crystal & space group & theory & result & measured \\
\hline
B20 osmium monosilicide & - & r²SCAN & density ρ 13.46 g/cc; decomposition energy (negative if stable) -2 meV/atom; cohesive energy of the solid 6.77 eV per atom & density 13.71 g/cm³ (FeSi type) \\
Zr2GeSiTe2 & P-4m2 & r2SCAN+rVV10 & density ρ 6.60 g/cc; decomposition energy (negative if stable) 4 meV/atom; cohesive energy of the solid 5.22 eV per atom; DOS(E$_F$) 0.19 per eV per atom & - \\
Na$_3$NiF$_6$ (sodium hexafluoronickelate(III)) & No. 12 & r2SCAN+U & density ρ 3.27 g/cc; decomposition energy (negative if stable) 48 meV/atom & - \\
MoAu & Pm-3m & PBEsol & density ρ 14.97 g/cc; mean NN distance 2.764 Å; mean interatomic distance between molybdenum and its 8 nearest neighbouring atoms 2.764 Å; mean interatomic distance between gold and its 8 nearest neighbouring atoms 2.764 Å & - \\
Cs5Lu3Sn8O23 & P-1 & r²SCAN & density ρ 5.58 g/cc; cohesive energy of the solid 4.95 eV per atom & - \\
AgTlRb$_2$Cl$_6$ & No. 225 & r2SCAN+rVV10 & density ρ 4.07 g/cc; decomposition energy (negative if stable) 10 meV/atom; cohesive energy of the solid 3.00 eV per atom; DOS(E$_F$) 0.03 per eV per atom & - \\
Ni$_2$LuSi$_2$ & No. 139 & PBE & density ρ 7.93 g/cc; decomposition energy (negative if stable) -66 meV/atom; cohesive energy of the solid 5.38 eV per atom; DOS(E$_F$) 0.63 per eV per atom & - \\
β-NaFeO2-type magnesium silicon nitride & - & r²SCAN & density ρ 3.15 g/cc; decomposition energy (negative if stable) -215 meV/atom; cohesive energy of the solid 5.36 eV per atom & density 3140 kg/m³ (ceramic, 300 K) \\
POCl$_5$ & No. 7 & r2SCAN+D4 & density ρ 1.97 g/cc; decomposition energy (negative if stable) 15 meV/atom & - \\
Cu$_4$KSe$_4$ & No. 202 & r2SCAN+rVV10 & density ρ 5.01 g/cc; decomposition energy (negative if stable) 49 meV/atom; cohesive energy of the solid 3.52 eV per atom; DOS(E$_F$) 0.82 per eV per atom & - \\
FeMoI4Cl & C2/m & r2SCAN+U+rVV10 & density ρ 4.98 g/cc; decomposition energy (negative if stable) 39 meV/atom & - \\
GaSi2P & R3m & r²SCAN & density ρ 3.22 g/cc; decomposition energy (negative if stable) 28 meV/atom; cohesive energy of the solid 4.12 eV per atom & - \\
Fe$_5$AgO$_8$ & No. 216 & r2SCAN+U & density ρ 5.39 g/cc; decomposition energy (negative if stable) 116 meV/atom & - \\
HfSiO$_4$ (hafnium silicate) & No. 109 & PBEsol & density ρ 7.395 g/cc; mean NN distance 1.808 Å; lattice parameter a 6.381 Å; c lattice constant 5.968 Å; mean interatomic distance between hafnium and its 6 nearest neighbouring atoms 2.050 Å & HfSiO4 (zircon type (hafnon), I41/amd): density 6.97 g/cm³ (synthetic) \\
CoZr$_2$ & No. 140 & PBE & density ρ 7.25 g/cc; decomposition energy (negative if stable) -9 meV/atom; cohesive energy of the solid 6.07 eV per atom; DOS(E$_F$) 1.34 per eV per atom & - \\
pyrite-type rhodium dioxide & - & r²SCAN & density ρ 7.89 g/cc; cohesive energy of the solid 4.61 eV per atom; DOS(E$_F$) 0.334 per eV per atom & RhO2 (P42/mnm): density 7.2 g/cm³ \\
stibioclaudetite (SbAsO$_3$) & - & r2SCAN+D4 & density ρ 5.05 g/cc; decomposition energy (negative if stable) -18 meV/atom & - \\
CoMn$_2$O$_4$ (cobalt manganite) & No. 141 & r2SCAN+U & density ρ 5.07 g/cc; decomposition energy (negative if stable) -26 meV/atom & - \\
GaIrCa$_2$C$_6$ & No. 47 & r²SCAN & density ρ 4.98 g/cc; decomposition energy (negative if stable) 26 meV/atom; cohesive energy of the solid 6.25 eV per atom; DOS(E$_F$) 0.31 per eV per atom & - \\
MnO (manganese(II) oxide) & No. 143 & r2SCAN+U & density ρ 4.44 g/cc; decomposition energy (negative if stable) 57 meV/atom & MnO (Fm-3m): density 5.37 g/cm³ (296 K) \\
AuKPo & No. 109 & r2SCAN+rVV10 & density ρ 7.49 g/cc; decomposition energy (negative if stable) 51 meV/atom; cohesive energy of the solid 2.93 eV per atom; DOS(E$_F$) 0.03 per eV per atom & - \\
Bi$_5$TiCe$_3$ & No. 193 & r2SCAN+rVV10 & density ρ 9.75 g/cc; decomposition energy (negative if stable) -27 meV/atom; cohesive energy of the solid 4.27 eV per atom; DOS(E$_F$) 0.51 per eV per atom & - \\
Mg(OH)Cl (magnesium hydroxychloride) & No. 186 & PBE & density ρ 2.38 g/cc; decomposition energy (negative if stable) -18 meV/atom; cohesive energy of the solid 3.89 eV per atom & - \\
Pt$_4$CsSi$_4$ & No. 87 & r²SCAN & density ρ 9.86 g/cc; decomposition energy (negative if stable) 82 meV/atom; cohesive energy of the solid 5.26 eV per atom; DOS(E$_F$) 0.23 per eV per atom & - \\